* Cs2RbSn2I7 (No. 139): r2SCAN+rVV10 energy above the ground-state hull 46 meV per atom, E_coh per atom 2.76 eV atom⁻¹, density 4.20 g/cm^3, formation energy per atom including spin-orbit coupling -1.116 eV atom⁻¹
* Bi2SeS2 (No. 62): r2SCAN+D4 cell volume per atom 27 Å³ per atom
* B-Ta2O5 (No. 15), Au interstitial defect (Au_i): r2SCAN with HSE06 band edges (remark: further charges may be stable) unpaired-electron count n_unp at a net charge of +4 1, unpaired-electron count n_unp at a net charge of +3 0.00, unpaired-electron count n_unp at a net charge of +1 0.00
* Ni3Te4 (No. 12): r2SCAN+rVV10 density 8.13 g/cm^3, energy relative to competing phases 19 meV per atom, E_coh per atom 3.75 eV atom⁻¹, electronic density of states at the Fermi level N(EF) 0.53 per eV per atom
* Ba3Zr2S6 (R-3c): r2SCAN+rVV10 abs(CQ) for S 3.34 MHz, highest-frequency S NQR line 1.75 MHz
* HI2 (No. 12): r2SCAN+rVV10 hydrogen 1s occupation number per atom 1.0, centroid of the occupied H 1s PDOS (EF = 0) -5.37 eV, iodine 5p occupation number per atom 5.0, centroid of the occupied I 5p PDOS (EF = 0) -2.07 eV
* potassium tantalate/potassium niobate, strained to CaSnO3 (001): a dielectric-dependent hybrid+SOC (remark: this method failed a lab check: barrier for electrons) conduction-band offset (KNbO3 minus KTaO3) -0.670 eV
* Cr6N (No. 162): SevenNet-l3i5 (machine-learned potential) wavenumber of the lowest-lying optical phonon at the Brillouin zone centre (negative if imaginary) -172.4 cm⁻¹
* NbSi (Cmcm): linear response in r2SCAN electron-phonon coupling parameter λel-ph 0.84
* sodium antimonate/sodium tantalate, strained to SrTiO3 (001): a dielectric-dependent hybrid+SOC (remark: this method failed a lab check: barrier for electrons) conduction-band offset (NaTaO3 minus NaSbO3) 1.51 eV
* Al3BN4 (No. 8), positive charge carriers (holes): r2SCAN+SOC thermoelectric power (TEP) at 600 K with doping of 1e+18 per cubic centimetre 741 μV/K, thermoelectric power (TEP) at 600 K with doping of 1e+19 per cubic centimetre 543 μV/K, thermoelectric power (TEP) at 600 K with doping of 1e+20 per cubic centimetre 349 μV/K, thermoelectric power (TEP) at 600 K with doping of 1e+21 per cubic centimetre 179 μV/K
* Be2SnGeP4 (I-4): r2SCANh formation energy -0.3 eV atom⁻¹
* V3MnGa2C2 (No. 156), neutral missing Mn atom (Va_Mn), 32-atom simulation cell: r²SCAN average DOS within approximately ±0.4 eV of the Fermi level 0.432 states/eV per atom, spin polarization ratio near the Fermi energy -7.66 %, largest local spin magnetic moment μ_spin 2.586 μ_B
* Cu2MgSnSe4 (No. 82), missing Cu atom (v_Cu), 2c site (0, 0.5, 0.25), most favorable growth conditions for this defect: r2SCAN with HSE06 band edges formation energy at the VBM for charge state 0 0.87 eV, formation energy at the VBM for charge state -1 0.92 eV
* CsSnBr3 (No. 127): r2SCAN+rVV10 electron mass m* in the basal (ab) plane 0.95 m_e, effective electron mass in the c direction 0.068 m_e
* Pd8AgTe2 (No. 12): r²SCAN free-carrier plasma energy without interband screening 3.59 eV, minimum unscreened ħω_p over polarizations 3.12 eV, plasmonic quality factor −ε1/ε2 at 633 nm 0.33, solar absorptance αs (opaque) 37 %, visible light transmittance of a 10 nm film 24 %, width of the hyperbolic frequency range 0.00 eV